| Formula | Space group | Functional | Result |
|---|---|---|---|
| tetragonal Ba1 Hf2 N4 Sc1 | #129 | r²SCAN | calculated bandgap energy 0.00 eV |
| tetragonal As5 Ba8 Cl1 | #82 | r2SCAN+rVV10 | electron density-of-states effective mass 0.73 m₀; CB effective density of states at room temperature 1.6e+19 cm^-3; gap to the next-higher conduction band 0.05 eV; effective mass of holes 1.1 m₀; m*_DOS,h 1.8 m₀; NV (300 K) 5.8e+19 cm^-3 |